First-principles data

r2SCAN meta-GGA run on Ga2SeY2 (R-3m, #166) finished: cell volume V (hexagonal axes) = 334.7 Å³, number of formula units Z = 3
SevenNet-0 (machine-learned potential) run on Ge3SSeTe (P3m1, #156) finished: cell volume V (Z = 1) = 151.2 Å³
rev-vdW-DF2 run on GeO2Sn (P4mm, #99) finished: cell volume V = 64.05 Å³, number of formula units Z = 1, volume per atom = 16.01 Å³
RPBE run on AlB2-type LuB2 (P6/mmm) finished: cell volume V = 34.23 Å³, number of formula units Z = 1